Calculated properties

formula	space group	functional	net magnetization [μB/atom]
Ce2NiF10·8H2O	#14	r2SCAN+U+rVV10	0.1
(NH4)2Be2NiF8·6H2O	P21/c	r2SCAN+U+rVV10	0.1